formula	symmetry	functional	result
Sr2ZnGe3	Fmmm	r²SCAN	principal component of the electric field gradient at the zinc site 3.42 ×10²¹ V/m²; ηQ(Zn) 0.04; magnitude of the Zn quadrupole coupling constant 10.1 MHz; highest nuclear quadrupole resonance frequency of zinc 3.03 MHz
Mg13Ga3	Amm2	r²SCAN	NN Ga–Ga separation 2.70 Å; closest Mg–Ga contact distance 2.86 Å; NN Mg–Mg separation 2.97 Å